DFT results

We ran DFT-r2SCAN on rock salt YN and found that its hole Fröhlich polaron binding energy is 63 meV and its Fröhlich polaron binding energy Ep (electron) is 44 meV.

When the sodium cerium zirconium selenide Na3Ce2ZrSe6 (No. 12) is calculated with DFT-HSE06, the calculated bandgap is 0.56 eV.

When La2MgO4 (I4/mmm) is calculated with DFT-r2SCAN, the electron effective mass is 0.58 m0.

When the Ti-Pd compound Ti2Pd3 (No. 12) is calculated with DFT-r2SCAN, the incompressibility is 168 GPa.

We ran DFT-r2SCAN on the Rh-Ir-Al compound Rh6IrAl (No. 123) and found that its Bader volume averaged over Rh sites is 14.9 Å3, its Bader volume averaged over Ir sites is 15.0 Å3 and its Bader volume averaged over Al sites is 5.7 Å3.

When paralstonite Ba0.5Ca0.5CO3(10-10) surface (top layer O, then O and Ca) is calculated with DFT-r2SCAN, the occupied surface-state energy referenced to the valence band top is 0.47 eV and the direction-averaged surface stress (tensile positive) is -0.7 N/m.

We ran DFT-HSE06 on the calcium iridium oxide Ca3IrO6 (No. 148) and found that its calculated bandgap is 2.25 eV.

We ran r²SCAN+U on the zinc chromium oxide Zn2Cr3O8 (No. 186) (300 K) and found that its phonon frequency at 50% of cumulative κ_lat (grain size 100 nm) is 82 1/cm and its phonon frequency at 90% of cumulative κ_lat (grain size 100 nm) is 255 1/cm.

When PbSc2HfO6 (R3) is calculated with MACE-MPA-0 (machine-learned potential), the elastic constant C44 is 52.03 GPa, the polycrystalline Poisson's ratio ν (Hill average) is 0.320, the longitudinal acoustic velocity (polycrystalline average) is 5.550 km/s, the isotropic aggregate VS is 2.854 km/s and the Debye temperature derived from elastic moduli is 400.5 K.

When O-site C (CO) in ZnSe2O5 (No. 60) (direct coordinates 0 0.43 0.25, Wyckoff symbol 4c) is calculated with r²SCAN with HSE06 band edges (remark: further charges may be stable), the zero-phonon energy for electron capture at a centre of charge -1 is 2.25 eV, the Franck–Condon shift for electron capture at charge -1 is 1.19 eV, the ⟨ħω⟩ (e⁻ capture, initial q = -1) is 44 meV, the lower limit of the Huang-Rhys parameter for electron capture at q = -1 is 27.1, the classical energy barrier to non-radiative electron capture by the defect in charge state -1 is 0.24 eV and the luminescence band maximum for radiative capture of an electron by the defect with charge -1 is 1.06 eV.

When the (11-1) surface of BiTeSe4 (P2/m) is calculated with optB86b-vdW, the γ_surf is 0.37 J m-2.

When P4/nmm LaOF(001)/Fm-3m Al(100) is calculated with r²SCAN+rVV10 (remark: an idealized interface; this method failed its lab check), the inverse areal capacitance of the interface with ions held fixed is -0.8 m²/F and the extra SiO₂-equivalent thickness with electronic screening only is -0.3 Å.

We ran r²SCAN+U on the (12-1) face of radium calcium chromium fluoride RaCaCrF7 (No. 14) (without spin polarization) and found that its valence band maximum below the vacuum level is 6.43 eV.

We ran DFT-r2SCAN on the calcium platinum antimonide CaPt5Sb2 (No. 71) and found that its absorption cross section per unit volume of a small sphere in water from 400 to 700 nm is 21 μm²/μm³ and its absorption cross section per unit volume of a small sphere in water from 700 to 1350 nm is 5.6 μm²/μm³.

We ran r²SCAN+rVV10 on the vanadium sulfide VS2 (No. 194) and found that its sliding barrier ΔE_slide is 2.13 meV/Å^2 and its interlayer slip barrier (harder-to-shear interface if there are two) is 2.13 meV/Å^2.

When C15H10AgN5O4 (No. 4) is calculated with r²SCAN+rVV10, the C46 is -0.3 GPa.

We ran r²SCAN + spin-orbit coupling on Mg2Ca2As2O (No. 139) and found that its Seebeck coefficient at zero doping and T = 900 K is -375 μV/K.

When the cesium potassium palladium carbide Cs2K4Pd3C6 (No. 157) is calculated with DFT-r2SCAN, the aa component of the lattice thermal conductivity tensor at 300 K (BTE with r2SCAN force constants) is 0.70 W/(m K), the b-axis lattice thermal conductivity at 300 K from the Boltzmann transport equation with r2SCAN is 0.70 W/(m K), the c-axis κ_lat at 300 K from first-principles Boltzmann transport (r²SCAN) is 6.89 W/(m K), the Λ50 at 300 K (phonon BTE, r2SCAN) is 9.9 nm, the lattice contribution to the thermal conductivity at 300 K (directional average, single isotope per element, r2SCAN + BTE) is 2.81 W/(m K) and the fractional four-phonon contribution to the inverse lifetime of heat-carrying phonons at 300 K from Boltzmann transport theory at the r2SCAN level is 21.5 %.

We ran DFT-r2SCAN on In2SiF6 (Fm-3m) (remark: has imaginary modes; without LO-TO splitting) and found that its maximum zone-center phonon frequency (no LO-TO splitting) is 710 1/cm.

We ran DFT-r2SCAN on Na5BiP4O14 (No. 2) and found that its valence-band separation Ev1 − Ev2 is 0.00 eV.

When the rubidium calcium cadmium chloride Rb2CaCdCl6 (No. 225) is calculated with r²SCAN+rVV10, the E above hull is 24 meV/atom, the atomisation energy per atom is 3.52 eV per atom and the crystal density is 3.07 g/cm3.

We ran DFT (LDA) on the nickel tungsten fluoride NiWF6 (No. 148) and found that its E_form is -2.48 eV per atom.

When AcBrCl2 (No. 6) is calculated with r²SCAN + spin-orbit coupling, the SOC-induced valence-band spin splitting is 5 meV, the coefficient α of the SOC-induced valence-band spin splitting is 0.14 eV Å and the energy separation of the spin-split conduction bands is 0.00 meV.

We ran DFT-r2SCAN on the Ba-Cu-Zn compound BaCuZn3 (No. 63) and found that its Cu–Zn nearest-neighbor distance is 2.53 Å and its Ba–Zn nearest-neighbor distance is 3.21 Å.